DFT results

Calculations on PdCu5Au4 in P4/mmm with r2SCAN yield a cell volume (Z = 1) of 142.5 Å³ and a volume per atom of 14.25 Å³.
With PET-OMat-S (machine-learned potential), we obtain for IrAgCuAl in #216 a cell volume of 229.1 Å³ and a number of formula units Z of 4.
Calculations on GaAlS₃ in #9 with r2SCAN yield a cell volume (20 atoms) of 438.2 Å³ and a volume per atom of 21.91 Å³.
Calculations on TiV2O5 in Cc with r2SCAN+U yield a cell volume (Z = 4) of 335.7 Å³.
Calculations on AgRuNi₂C in #123 with HSE06 yield a cell volume (5 atoms) of 58.50 Å³.
Calculations on YAg₃Zn₈ in #156 with r2SCAN yield a cell volume of 193.1 Å³ and a number of formula units Z of 1.
With r2SCAN, we obtain for Sc₈Te₃S₅Se₂ in #1 a cell volume of 405.1 Å³, a number of formula units Z of 1 and a volume per atom of 22.50 Å³.
With PBE, we obtain for ScVCrB₆ in #51 a cell volume of 154.3 Å³ and a number of atoms in the cell of 18.